r²SCAN+rVV10 gives C10H19NO [P21, No. 4] an average electron effective mass of 2.30 m_0.